DFT results

Task: estimate the r2SCAN result for Ti3Al (space group Pmmn, orthorhombic).
Answer: elastic constant (C44) 58.1 GPa, elastic constant (C55) 80.0 GPa and elastic constant (C66) 68.5 GPa

Task: estimate the r2SCAN result for Sr2Sn(OH)8 (space group P2_1/c, monoclinic).
Answer: elastic constant (C11) 99.4 GPa, elastic constant (C12) 35.0 GPa, elastic constant (C13) 34.0 GPa, elastic constant (C22) 103 GPa, elastic constant (C23) 41.8 GPa and elastic constant (C33) 108 GPa

Q: What does r2SCAN give for KPu2F8 (space group C2/m, monoclinic)?
A: The elastic constant (C11) is 157 GPa, the elastic constant (C12) is 41.4 GPa, the elastic constant (C13) is 23.1 GPa, the elastic constant (C22) is 106 GPa, the elastic constant (C23) is 24.8 GPa and the elastic constant (C33) is 115 GPa.

Q: What does r2SCAN+rVV10 give for CuC10N3H9Cl2 (space group C2)?
A: The elastic constant (C44) is 10.4 GPa, the elastic constant (C55) is 6.5 GPa, the elastic constant (C66) is 5.2 GPa, the elastic constant (C15) is 4.1 GPa, the elastic constant (C25) is -1.8 GPa and the elastic constant (C35) is 3.0 GPa.